Simulation summary

wurtzite SiC, under biaxial strain of +2% in the (0001) plane | GFN1-xTB (tight binding) | strain energy per atom 13.34 meV per atom | mean in-plane stress (negative in compression) 9.145 GPa
2H-Si, under biaxial strain of -3% in the (10-10) plane | GGA-PBE | strain energy per atom 24.98 meV per atom | mean in-plane stress (negative in compression) -6.670 GPa
B3 BeTe, under biaxial strain of +2.4% in the (110) plane | GGA-PBEsol | strain energy per atom 9.803 meV per atom | mean in-plane stress (negative in compression) 3.060 GPa
anatase-type SnO2 [I41/amd], +2.4% biaxial strain in the (001) plane, other dimensions held | revPBE+D3(BJ) | strain energy per atom 15.67 meV per atom | mean in-plane stress (negative in compression) 6.963 GPa
SiSn [P-6m2], -0.8% biaxial strain in the (0001) plane | r²SCAN | strain energy per atom 1.727 meV per atom | mean in-plane stress (negative in compression) -1.299 GPa
AlBNAs [#160], under biaxial strain of +2.4% in the (10-10) plane, other dimensions fixed | PET-OMAD-S (machine-learned potential) | strain energy per atom 15.74 meV per atom | mean in-plane stress (negative in compression) 8.056 GPa
LaB6 [#221], +1% strain applied along the [001] axis | SevenNet-0 (machine-learned potential) | strain energy per atom 0.898 meV per atom | uniaxial stress (tension positive) 2.808 GPa
zinc-blende ZnS [#216], under biaxial strain of +1.2% in the (001) plane | SevenNet-0 (machine-learned potential) | strain energy per atom 1.588 meV per atom | mean in-plane stress (negative in compression) 1.037 GPa
zinc-blende BN, under biaxial strain of +3% in the (110) plane | PET-OMat-S (machine-learned potential) | strain energy per atom 30.50 meV per atom | mean in-plane stress (negative in compression) 26.01 GPa
B3 AlP, shear strain of +1.5% between the [001] and [110] directions | GFN1-xTB (tight binding) | strain energy per atom 0.726 meV per atom | shear stress τ 0.721 GPa
ordered Mg0.5Zn0.5O [#123], shear strain of +4.5% between the [001] and [100] directions | r²SCAN | strain energy per atom 7.388 meV per atom | shear stress τ 5.520 GPa
Fe6CoNi [#38], under biaxial strain of +1% in the (001) plane, other dimensions fixed | PET-OMat-S (machine-learned potential) | strain energy per atom 2.766 meV per atom | mean in-plane stress (negative in compression) 3.802 GPa
BeCdSSe [#156], under biaxial strain of -3.6% in the (0001) plane, other dimensions fixed | PBEsol+D3(BJ) | strain energy per atom 24.56 meV per atom | mean in-plane stress (negative in compression) -5.765 GPa
delafossite CuGaO2 [R-3m], +2% biaxial strain in the (0001) plane | PET-OMAD-S (machine-learned potential) | strain energy per atom 7.182 meV per atom | mean in-plane stress (negative in compression) 5.095 GPa
GaBP2 [#156], under biaxial strain of +3.6% in the (0001) plane | PET-OMat-S (machine-learned potential) | strain energy per atom 26.63 meV per atom | mean in-plane stress (negative in compression) 7.068 GPa
SrZn2Sb2 [#164], under biaxial strain of +1.5% in the (0001) plane | GGA-PBE | strain energy per atom 3.357 meV per atom | mean in-plane stress (negative in compression) 1.293 GPa